DFT results

Crystal & Theory & Remark & Result \\
\hline
amorphous 64.9HfO$_2$–18.9La$_2$O$_3$–16.2Al$_2$O$_3$ (mol%) & r²SCAN with HSE06's shift & a learned potential made the glass & calculated E$_g$ (Tauc) 5.59 eV; refractive index at a wavelength of 633 nm 1.997 \\
a-Al$_{0.93}$Hf$_{0.07}$O$_{1.194}$N$_{0.227}$ & r²SCAN with HSE06's shift & a learned potential made the glass & calculated E$_g$ (Tauc) 5.08 eV; refractive index at a wavelength of 633 nm 1.796 \\
amorphous 75Ta$_2$O$_5$–25Ga$_2$O$_3$ (mol%) & r²SCAN with HSE06's shift & a learned potential made the glass & calculated E$_g$ (Tauc) 4.881 eV; refractive index at a wavelength of 633 nm 2.032 \\
amorphous Si55Al45 oxynitride with 40% N & r²SCAN with HSE06's shift & a learned potential made the glass & calculated E$_g$ (Tauc) 5.266 eV; refractive index at a wavelength of 633 nm 1.787 \\
a-Ge$_{28}$Sb$_5$Se$_{43}$Te$_{24}$ & r²SCAN with HSE06's shift & a learned potential made the glass; this method failed a lab check: Tauc gap, between like materials & calculated E$_g$ (Tauc) 1.047 eV \\
a-Si$_{0.76}$Al$_{0.24}$O$_{1.462}$N$_{0.279}$ & r²SCAN with HSE06's shift & a learned potential made the glass & calculated E$_g$ (Tauc) 6.033 eV; refractive index at a wavelength of 633 nm 1.599 \\
amorphous 43.9Al$_2$O$_3$–56.1SrO (mol%) & r²SCAN with HSE06's shift & a learned potential made the glass & calculated E$_g$ (Tauc) 5.241 eV; refractive index at a wavelength of 633 nm 1.684 \\
amorphous 50.4Ta$_2$O$_5$–45ZrO$_2$–4.7La$_2$O$_3$ (mol%) & r²SCAN with HSE06's shift & a learned potential made the glass & calculated E$_g$ (Tauc) 4.746 eV; refractive index at a wavelength of 633 nm 2.120 \\
a-Hf$_{0.67}$La$_{0.18}$Y$_{0.15}$O$_{1.245}$N$_{0.393}$ & r²SCAN with HSE06's shift & a learned potential made the glass & calculated E$_g$ (Tauc) 3.796 eV; refractive index at a wavelength of 633 nm 2.224 \\
a-Si$_{0.61}$Al$_{0.39}$O$_{1.099}$N$_{0.471}$ & r²SCAN with HSE06's shift & a learned potential made the glass & calculated E$_g$ (Tauc) 5.31 eV; refractive index at a wavelength of 633 nm 1.713 \\
a-SiO$_{0.762}$N$_{0.825}$ & r²SCAN with HSE06's shift & a learned potential made the glass & calculated E$_g$ (Tauc) 5.01 eV; refractive index at a wavelength of 633 nm 1.784 \\
amorphous 41.8Ta$_2$O$_5$–58.2ZrO$_2$ (mol%) & r²SCAN with HSE06's shift & a learned potential made the glass & calculated E$_g$ (Tauc) 4.768 eV; refractive index at a wavelength of 633 nm 2.134 \\
a-Ge$_{33}$Te$_{39}$Se$_{28}$ & r²SCAN with HSE06's shift & a learned potential made the glass; this method failed a lab check: Tauc gap, between like materials & calculated E$_g$ (Tauc) 0.816 eV \\
amorphous 43.9Al$_2$O$_3$–31.7ZrO$_2$–15.8HfO$_2$–8.6SiO$_2$ (mol%) & r²SCAN with HSE06's shift & a learned potential made the glass & calculated E$_g$ (Tauc) 5.618 eV; refractive index at a wavelength of 633 nm 1.852 \\
amorphous 58Ta$_2$O$_5$–42La$_2$O$_3$ (mol%) & r²SCAN with HSE06's shift & a learned potential made the glass & calculated E$_g$ (Tauc) 4.966 eV; refractive index at a wavelength of 633 nm 2.062 \\
amorphous Al59La27Hf7Si7 oxynitride with 33% N & r²SCAN with HSE06's shift & a learned potential made the glass & calculated E$_g$ (Tauc) 4.254 eV; refractive index at a wavelength of 633 nm 2.004 \\
amorphous 80.7HfO$_2$–10.5Al$_2$O$_3$–8.8TiO$_2$ (mol%) & r²SCAN with HSE06's shift & a learned potential made the glass & calculated E$_g$ (Tauc) 4.457 eV; refractive index at a wavelength of 633 nm 2.052 \\
a-As$_{16}$Se$_{48}$S$_{26}$Te$_{10}$ & r²SCAN with HSE06's shift & a learned potential made the glass; this method failed a lab check: Tauc gap, between like materials & calculated E$_g$ (Tauc) 1.382 eV \\
amorphous 50.4Ta$_2$O$_5$–40.6ZnO–9SiO$_2$ (mol%) & r²SCAN with HSE06's shift & a learned potential made the glass & calculated E$_g$ (Tauc) 4.756 eV; refractive index at a wavelength of 633 nm 2.030 \\